crystal & symmetry & case & method & remark & E_f [eV atom⁻¹] & experiment \\
\hline
MnF2 & P21/c & - & r²SCAN+U & - & -2.94 & MnF2 (P42/mnm): formation enthalpy -795.5 kJ/mol, or -2.748 eV/atom (298 K) \\
Hg3ScOF7 & P3m1 & - & r²SCAN+D4 & - & -2.21 & - \\
LiAcF4 & I4_1/a & - & r²SCAN+rVV10 & - & -4.06 & - \\
PtS & P42/m & - & r²SCAN+D4 & - & -0.53 & PtS (cooperite, P42/mmc): formation enthalpy -0.42714 eV/atom (298.15 K) \\
LiPd2Be & Fm-3m & - & r²SCAN & - & -0.54 & - \\
NbPd2 & Immm & - & r²SCAN+rVV10 & - & -0.44 & - \\
NbMoO5 & P-1 & - & r²SCAN & - & -2.46 & - \\
LaCu2O4 & C2/c & - & GGA-PBE & - & -1.62 & - \\
Cs2SiAs2 & Ibam & - & r²SCAN+rVV10 & - & -0.63 & - \\
Na2Mn(SO4)F2 & P-1 & - & r²SCAN & - & -2.23 & - \\
Ba2LaRuO6 & P2_1 & - & r²SCAN & - & -2.55 & - \\
TaRuP & P-62m & ISPIN = 1 & r²SCAN & - & -0.75 & - \\
La2SbI2 & P-3m1 & - & vdW-DF-cx & - & -1.42 & - \\
RbTl3Br2Cl2 & R-3m & - & r²SCAN+rVV10 & - & -1.34 & - \\
Pa2GeAs2 & P4/nmm & - & GGA-PBEsol & - & -0.85 & - \\
Nb7O12 & R-3 & - & r²SCAN & - & -2.54 & - \\
Hf3Ti3CoIn2 & P-62m & - & r²SCAN & - & -0.20 & - \\
LiAgO & P4/mmm & - & GGA-PBEsol & - & -0.95 & - \\
Pb2TeSe & R-3m & - & LDA & - & -0.43 & - \\
NOF & R-3m & - & r²SCAN+D4 & - & -0.35 & - \\
Na4Al3Si3O12(O2) & C2 & - & r²SCAN & - & -2.70 & - \\
Sr2HfSnO6 & I4/m & - & GGA-PBEsol & doubtful: it includes the strain energy of another functional's geometry & -2.95 & - \\
SrSm4S5F5 & I4/mmm & - & r²SCAN & - & -3.28 & - \\
SrErGa & Pnma & - & r²SCAN & - & -0.43 & - \\
PdBrCl & P-1 & - & rev-vdW-DF2 & - & -0.42 & - \\
KBaBiO4 & I4mm & - & r²SCAN+rVV10 & - & -1.90 & - \\
DyTaOs2 & Fm-3m & - & r²SCAN & - & -0.28 & - \\
Hf3ZrN4 & P4/mmm & - & GGA-PBEsol & - & -1.96 & - \\
Zn2MnWO6 & R3 & - & r²SCAN+U & - & -1.95 & - \\
Hf3ZrTe5Se3 & Cm & - & MACE-MPA-0 (machine-learned potential) & doubtful: it includes the strain energy of another functional's geometry & -1.04 & - \\
Sr2GeC3H2 & R-3m & - & r²SCAN & - & -0.38 & - \\
TbBi2O4I & P4/mmm & - & GGA-PBE & - & -1.90 & - \\